DFT results

Q: What does r²SCAN give for SrCeNi2Ge4 (Amm2, orthorhombic)?
A: The net moment is 0.00 μB/formula unit.